DFT results

1. MgZn3S2Te2 (C2), +1.6% uniaxial strain along [100], other dimensions held: PET-OMat-S (machine-learned potential) lowest ω_opt(Γ) (< 0 if imaginary) 66.49 1/cm
2. Hf3Ti2In (Cmmm): DFT-PBEsol lowest ω_opt(Γ) (< 0 if imaginary) 97.63 1/cm